formula & space group & case & functional & remark & result \\
\hline
CuBaSF & P4/nmm & - & r²SCAN & - & Ba 5p orbital occupancy per atom 5.9; centre of gravity of the occupied Ba 5p states with respect to the top of the valence band -12.89 eV; Cu 3d orbital occupancy per atom 9.8; centre of gravity of the occupied Cu 3d states with respect to the top of the valence band -1.88 eV; S 3p orbital occupancy per atom 5.1; centre of gravity of the occupied S 3p states with respect to the top of the valence band -3.60 eV \\
Yb-Ga compound YbGa$_{2}$ & P6$_{3}$/mmc & - & r²SCAN & - & CIELAB lightness 84; CIELAB a* -4; b* 1; C* value in CIELAB color space 5 \\
LaSb$_{2}$O$_{4}$Br & P4/mmm & - & vdW-DF-cx & - & Debye temperature from elastic wave velocities 331.8 K \\
Y7PdBr12 & R-3 & - & r2SCAN+rVV10 & - & formation energy relative to the convex hull 23 meV per atom; E$_{coh}$ per atom 4.45 eV/atom; crystallographic density D$_{x}$ 4.61 g/cm^3 \\
KNaSnF$_{6}$ (potassium sodium tin fluoride) & Pna2$_{1}$ & - & HSE & - & calculated electronic band gap 7.88 eV \\
Cs$_{2}$NaLi$_{2}$Br$_{5}$ (cesium sodium lithium bromide) & P1 & -3% uniaxial strain along [100] & HSE12 & - & calculated smallest direct gap 5.865 eV \\
C2/m GaTe(20-1) on R-3m Sr2NI(10-14) & - & - & r2SCAN+rVV10 & - & work of separation 0.26 J/m^2; smallest cross-interface atomic separation 3.31 Å; interface dipole Δ 0.35 eV \\
Sb$_{2}$S$_{1.125}$Se$_{1.875}$ & Pnma & random mixed crystal & HSE & - & calculated SOC-corrected band gap 1.54 eV; calculated E$_{g}$ (direct) 1.74 eV; calculated bowing constant of the band gap 0.14 eV \\
Cu$_{2}$WO$_{5}$ (copper tungsten oxide) & C2/m & - & GGA-PBEsol & - & DOS within ~0.4 eV of E$_{F}$ 0.430 states/eV per atom; largest local magnetic moment (spin contribution) 0.000 Bohr magnetons \\
CuGePS & R3m & Ge-on-Cu antisite defect (GeCu) & HSE & further charges may be stable & (+/0) level relative to the valence band maximum 0.62 eV; (+/0) level's depth below the conduction band minimum 0.03 eV \\
YSb2 & Cmce & - & r2SCAN+rVV10 & - & E$_{f}$ -0.89 eV/atom \\
wurtzite InN & P63mc & interstitial In & r2SCAN with HSE06 band edges & further charges may be stable & (3+/2+) level relative to the valence band maximum 0.63 eV; (3+/2+) level's depth below the conduction band minimum 0.04 eV; (2+/+) level relative to the valence band maximum 0.66 eV; (2+/+) level's depth below the conduction band minimum 0.02 eV; (+/0) level relative to the valence band maximum 0.67 eV; (+/0) level's depth below the conduction band minimum 0.00 eV \\
Hf$_{6}$VSb$_{2}$ (hafnium vanadium antimonide) & P31m & neutral Hf-site vacancy (v$_\text{Hf}$) (14-fold site), 27-atom cell & optB88-vdW & - & DOS within ~0.4 eV of E$_{F}$ 0.795 states/eV per atom \\
a-Al$_{0.68}$La$_{0.15}$Si$_{0.09}$Y$_{0.08}$O$_{1.545}$ & - & - & HSE & a learned potential made the glass & calculated bandgap with tail states 5.379 eV \\
NaCaClBr2 & Cmcm & neutral Na-on-Ca antisite, 30-atom cell & r²SCAN & - & avg. 1NN radial relaxation around the defect (+ outward, − inward) 0.093 Å; maximum host-atom displacement Δr$_{max}$ 0.130 Å \\
Fe-Ga-Al compound FeGa$_{4}$Al & I4/mcm & (110) slab, terminated by Ga over FeAl & r²SCAN & - & work function φ 4.22 eV \\